Computed values

H22N2O6P2Si6 in No. 14
functional: r2SCAN+D3(BJ)
unit cell volume (Z = 2): 902.1 Å³

CuLiPd6Pt4 in No. 139
functional: HSE06
unit cell volume: 346.6 Å³
number of atoms in the cell: 24

N2STi2 in No. 36
functional: r²SCAN
unit cell volume (Z = 4): 360.9 Å³

Cd2Pd9Ta in No. 123
functional: MACE-MPA-0 (machine-learned potential)
unit cell volume (Z = 1): 194.6 Å³

Pd2AsTe in P-6m2
functional: HSE06
unit cell volume (Z = 1): 77.49 Å³

K2CaMgP2 in P-4m2
functional: PET-MAD-S 1.6 (machine-learned potential)
unit cell volume (6 atoms): 167.9 Å³
volume per atom: 27.99 Å³

CdMgSSe2TeZn2 in No. 6
functional: PBEsol
unit cell volume (8 atoms): 201.6 Å³

GaNiV in No. 107
functional: r2SCAN+rVV10
unit cell volume (Z = 2): 73.70 Å³
volume per atom: 12.28 Å³

PbSe in R3c
functional: r2SCAN+rVV10
unit cell volume (hexagonal axes): 1135 Å³
number of atoms in the cell: 36

CuHf in No. 221
functional: LDA
unit cell volume: 31.53 Å³
number of formula units Z: 1

Mn4Nb8O7 in No. 65
functional: r²SCAN
unit cell volume (38 atoms): 486.8 Å³

O4SiV2 in No. 62
functional: r2SCAN+U
unit cell volume (28 atoms): 309.7 Å³
volume per atom: 11.06 Å³

Al4As8GaIn3 in No. 6
functional: HSE06
unit cell volume: 397.3 Å³
number of atoms in the cell: 16
volume per atom: 24.83 Å³

BiO6RuSr2 in No. 225
functional: PET-OMat-S (machine-learned potential)
remark: not the ground state
unit cell volume (40 atoms): 599.7 Å³

SiTa2 in No. 164
functional: r2SCAN+SOC
unit cell volume (Z = 1): 52.53 Å³

GeIn2NiO6 in No. 146
functional: r2SCAN+U
unit cell volume (hexagonal axes): 328.8 Å³
number of atoms in the cell: 30

AgSY3 in No. 62
functional: r²SCAN
unit cell volume (Z = 4): 515.2 Å³

Nb4Ti in No. 166
functional: MACE-MPA-0 (machine-learned potential)
unit cell volume (hexagonal axes): 271.3 Å³
number of formula units Z: 3

As2Zn in No. 33
functional: r2SCAN+rVV10
unit cell volume: 276.1 Å³
number of formula units Z: 4

Cu2GaZr in No. 194
functional: r²SCAN
unit cell volume: 121.0 Å³
number of atoms in the cell: 8

Br6F3LuY2 in No. 12
functional: vdW-DF
unit cell volume: 732.0 Å³
number of atoms in the cell: 24

H2K2PbS3 in No. 1
functional: r²SCAN
unit cell volume (Z = 1): 193.4 Å³
volume per atom: 24.17 Å³

MoSi6W2 in No. 21
functional: PBEsol
unit cell volume (Z = 2): 239.0 Å³

Hf2MoPt in No. 225
functional: r²SCAN
unit cell volume: 283.4 Å³
number of atoms in the cell: 16
volume per atom: 17.72 Å³